At the DFT-r2SCAN level, tetragonal OsSrBa2O6 (I4/m, tetragonal) shows a sizes of spin moments (with spin-orbit coupling, Os) of 0.79 μB.
At the DFT-r2SCAN level, Hf2Cr2Si2C (C2/m) shows a sizes of spin moments (with spin-orbit coupling, Cr) of 1.10 μB.
According to r2SCAN+rVV10, orthorhombic Bi3TiBa3 (Cmce, orthorhombic) has a sizes of spin moments (with spin-orbit coupling, Ti) of 1.01 μB and a net spin moment (with spin-orbit coupling) of 1.06 μB per formula unit.
At the DFT-r2SCAN level, HfTi2 (P6/mmm) shows a sizes of spin moments (with spin-orbit coupling, Ti) of 0.70 μB.
According to r2SCAN+U+rVV10, orthorhombic NiTlBr3 (Pnma, orthorhombic) has a sizes of spin moments (with spin-orbit coupling, Ni) of 1.63 μB.
According to r2SCAN+rVV10, monoclinic V2NpK3Se6 (C2/m, monoclinic) has a sizes of spin moments (with spin-orbit coupling, Np) of 3.06 μB, a sizes of spin moments (with spin-orbit coupling, V) of 2.19 μB and a net spin moment (with spin-orbit coupling) of 7.88 μB per formula unit.
According to DFT-r2SCAN, trigonal PuPdBaO6 (P-31c, trigonal) has a sizes of spin moments (with spin-orbit coupling, Pu) of 1.87 μB.
At the DFT-r2SCAN level, trigonal GdK3Sb2O6 (P-3m1, trigonal) shows a sizes of spin moments (with spin-orbit coupling, Gd) of 6.83 μB and a net spin moment (with spin-orbit coupling) of 6.97 μB per formula unit.